Cu3Al (space group Pmmn) was studied in r2SCAN meta-GGA, where its unit cell volume (Z = 2) equals 96.44 Å³.
Within r2SCAN meta-GGA, Fe3MnTiZr (space group R3m) is found to have a volume of the unit cell (hexagonal axes, 18 atoms) of 257.9 Å³.
LaOS2V (space group C2/m) was studied in r2SCAN meta-GGA, where its cell volume V (20 atoms) equals 352.2 Å³.
In2GaSb3 (space group I-4m2) was studied in PET-OMat-S (machine-learned potential), where its volume of the conventional unit cell equals 411.7 Å³, its number of formula units Z equals 2 and its volume per atom equals 34.31 Å³.
Within r2SCAN meta-GGA, CoIr (space group Pmma) is found to have a cell volume V (4 atoms) of 50.56 Å³.
TcRuAl2 (space group P4/nmm) was studied in DFT (PBEsol), where its unit-cell volume (8 atoms) equals 108.9 Å³.
Within DFT (PBE), SiGe (space group P3m1) is found to have a unit cell volume of 176.5 Å³, a number of formula units Z of 4 and a volume per atom of 22.07 Å³.
InSe2Ta (space group P-6m2) was studied in MACE-MPA-0 (machine-learned potential), where its cell volume V equals 96.81 Å³ and its number of atoms in the cell equals 4.
Within r2SCAN meta-GGA, FH2Na3 (space group C2/c) is found to have a conventional cell volume (24 atoms) of 314.6 Å³.
LaO4SrTi (space group Cmcm) was studied in r2SCAN meta-GGA, where its cell volume V (28 atoms) equals 385.8 Å³.
Within GFN1-xTB (tight binding), S4WZr (space group I-4) (remark: doubtful: it relaxed to a cell whose proportions differ from the given one's by over 8%) is found to have a volume of the conventional unit cell (Z = 2) of 298.6 Å³.
Within DFT (PBE), Mg3ZnO4 (space group R-3m) is found to have a unit cell volume (hexagonal axes) of 233.7 Å³ and a number of atoms in the cell of 24.
Within MACE-MPA-0 (machine-learned potential), Au2CoPdSn4 (space group C2/m) is found to have a conventional cell volume (16 atoms) of 336.2 Å³.
CdCu2Se4Ti (space group Fmm2) was studied in PET-MAD-S 1.6 (machine-learned potential), where its volume of the conventional unit cell (32 atoms) equals 743.9 Å³ and its volume per atom equals 23.25 Å³.
Ag3Pd2Sn (space group C2) was studied in PET-OMAD-S (machine-learned potential), where its cell volume V (Z = 2) equals 198.7 Å³.
S4Sc2Zr (space group C2/m) was studied in r2SCAN meta-GGA, where its unit-cell volume equals 279.0 Å³ and its number of atoms in the cell equals 14.
ordered Mg0.25Zn0.75ZrRh (space group I4mm) was studied in r2SCAN+rVV10, where its unit cell volume equals 395.9 Å³ and its number of atoms in the cell equals 24.
Within r2SCAN+rVV10, AsNi5Te2 (space group I4/mmm) is found to have a unit-cell volume of 257.6 Å³ and a number of formula units Z of 2.
Pb5SSe4 (space group C2/m) was studied in HSE06 hybrid DFT, where its volume of the conventional unit cell (20 atoms) equals 575.6 Å³.
Within r2SCAN+rVV10, NaSrTiRuO6 (space group I-4) is found to have a volume of the conventional unit cell of 228.2 Å³ and a number of formula units Z of 2.
Ag8CeIn4Y3 (space group Pm-3m) was studied in DFT (PBEsol), where its cell volume V equals 329.4 Å³ and its number of formula units Z equals 1.
Sn6Se4S (space group C2) was studied in DFT (PBEsol), where its unit cell volume equals 564.1 Å³ and its number of formula units Z equals 2.
Ga6Zr5 (space group Cmmm) was studied in r2SCAN meta-GGA, where its volume of the conventional unit cell equals 415.4 Å³ and its number of atoms in the cell equals 22.
Within r2SCAN meta-GGA, double perovskite Ba2YBiO6 (space group Fm-3m) is found to have a unit cell volume (40 atoms) of 636.8 Å³.
Within PET-MAD-S 1.6 (machine-learned potential), InGa2AlP4 (space group P3m1) is found to have a unit cell volume of 173.1 Å³ and a number of formula units Z of 1.
Within DFT (PBEsol), AuCu5Ge2Mg8 (space group C2/m) is found to have a unit cell volume of 517.0 Å³ and a number of atoms in the cell of 32.
CInNb2 (space group R3m) was studied in AM05, where its cell volume V (hexagonal axes, 12 atoms) equals 184.5 Å³.
ordered Sr1.5Ca0.5Sb (space group Immm) was studied in r2SCAN+rVV10, where its volume of the conventional unit cell (12 atoms) equals 428.8 Å³.
Within DFT (PBEsol), GeNiTi (space group Pnma) is found to have a conventional cell volume of 162.1 Å³ and a number of atoms in the cell of 12.
H5Se (space group Cm) was studied in r2SCAN+rVV10, where its volume of the conventional unit cell equals 148.9 Å³ and its number of atoms in the cell equals 12.
B2 NiGa (space group Pm-3m) was studied in DFT-LDA, where its unit-cell volume equals 23.17 Å³ and its number of formula units Z equals 1.
Within r2SCAN meta-GGA, LaRhAs (space group I41md) is found to have a unit-cell volume of 264.4 Å³ and a number of formula units Z of 4.